compound & symmetry & theory & result \\
\hline
monoclinic GaSc$_{2}$CuO$_{6}$ & C2/m, No. 12 & r2SCAN+U & unit cell volume (Z = 2) 215.6 Å³ \\
monoclinic Sn$_{3}$Hg$_{3}$Se$_{4}$Te$_{2}$ & C2/m, No. 12 & SevenNet-0 (machine-learned potential) & volume of the conventional unit cell (Z = 2) 667.1 Å³ \\
Ti3FeRh2 & P4/mmm & PET-OMat-S (machine-learned potential) & cell volume (Z = 1) 85.78 Å³ \\
rhombohedral BiCd$_{2}$YO$_{6}$ & R3, No. 146 & DFT (PBEsol) & volume of the unit cell (hexagonal axes, 30 atoms) 414.1 Å³ \\